Crystal, Symmetry, Theory, Result
tetragonal Na₂S, P4₂/mnm, MACE-MPA-0+D3(BJ) (machine-learned potential), unit-cell volume (Z = 2) 157.3 Å³
Ba2Cu2ZnO2Se2, I4/mmm, r2SCAN, volume of the conventional unit cell 332.3 Å³; number of formula units Z 2; volume per atom 18.46 Å³
monoclinic CuS₂, P2₁, PBE, volume of the conventional unit cell (Z = 2) 272.0 Å³
SrLuTe2, R-3m, r2SCAN, unit cell volume (hexagonal axes) 379.4 Å³; number of formula units Z 3; volume per atom 31.62 Å³